DFT results

At the r²SCAN level, Cs3KH4O4 (P1) shows a max. Γ phonon freq. (computed cell) of 3650 cm-1 and an energy relative to the composition-weighted average of KHO and CsHO in their Cmc21 forms of 16.18 meV atom⁻¹.
According to HSE, LiFeBr4 (Cmmm) has a max. Γ phonon freq. (computed cell) of 346.5 cm-1.
At the r²SCAN level, MgZnSeS (Pna21) shows a max. Γ phonon freq. (computed cell) of 352.3 cm-1 and an energy relative to the composition-weighted average of MgZnS2 and MgZnSe2 in their Pna21 forms of 0.738 meV atom⁻¹.
According to GGA-PBEsol, BaMgTe2 (P4/mmm) has a max. Γ phonon freq. (computed cell) of 151.5 cm-1.